Simulation summary

1. Sc3C2 in C2/m: HISS unit cell volume 167.9 Å³, number of formula units Z 2
2. ZrSiC2 in P63mc: GGA-PBE volume of the conventional unit cell (8 atoms) 107.4 Å³, volume per atom 13.42 Å³
3. FeCo2PdNi4 in P-4m2: GGA-PBEsol unit cell volume 89.01 Å³, number of formula units Z 1, volume per atom 11.13 Å³
4. AlCoNi in Cmcm: r²SCAN unit cell volume 137.8 Å³, number of atoms in the cell 12
5. RuGa2 in Fddd: PBE+D3 conventional cell volume (Z = 8) 335.3 Å³
6. Sn3SbO4F3 in R3: DFT-LDA unit cell volume (hexagonal axes, Z = 3) 525.0 Å³
7. B20 RuGe in P2₁3: SevenNet-0 (machine-learned potential) unit cell volume 117.6 Å³, number of atoms in the cell 8
8. GaMn₄Nb in F4̄3m: r²SCAN unit cell volume (Z = 4) 323.0 Å³
9. Er₂Dy₃S₆ in C2/m: r²SCAN unit cell volume 490.2 Å³, number of formula units Z 2, volume per atom 22.28 Å³
10. LiBO2 in I-42d: r²SCAN cell volume 114.2 Å³, number of formula units Z 4
11. In₂YKI₅Cl in P1: r²SCAN conventional cell volume (Z = 1) 445.0 Å³, volume per atom 44.50 Å³
12. W₂SrBaO₈ in I4̄m2: r²SCAN unit-cell volume (24 atoms) 435.4 Å³
13. SrZrO3 in R3m: GGA-PBEsol volume of the conventional unit cell (hexagonal axes) 215.3 Å³, number of formula units Z 3, volume per atom 14.35 Å³
14. KRbBi2S4 in C2: r²SCAN cell volume 510.9 Å³, number of formula units Z 2
15. ScNa₂RbF₆ in P31c: r²SCAN unit-cell volume 301.6 Å³, number of atoms in the cell 20
16. MgHgC4N4S4 in I-4: r2SCAN+rVV10+SOC (remark: doubtful: it relaxed to a cell whose proportions differ from the given one's by over 8%) cell volume V 520.2 Å³, number of atoms in the cell 28
17. V4AgAlC2 in P-6m2: optB86b-vdW unit cell volume 97.46 Å³, number of atoms in the cell 8
18. cesium tetraperoxotungstate in P2₁/c: r2SCAN+rVV10 unit cell volume 763.0 Å³, number of formula units Z 4
19. CrW₂HfN₂ in P4mm: GGA-PBEsol unit cell volume 69.86 Å³, number of formula units Z 1
20. TlPd₃Ra₂ in Cm: r²SCAN cell volume 345.5 Å³, number of atoms in the cell 12, volume per atom 28.79 Å³
21. NbNBr in Pmn2₁: DFT-LDA cell volume V 119.3 Å³, number of atoms in the cell 6
22. Sc₆C₃N₁₀ in C2/m: r²SCAN unit cell volume 450.3 Å³, number of atoms in the cell 38, volume per atom 11.85 Å³
23. PtCsH₂ in Cmcm: HSEsol unit cell volume (Z = 4) 350.7 Å³
24. Ni₃CoSiGe in P3m1: GGA-PBEsol volume of the conventional unit cell (6 atoms) 65.55 Å³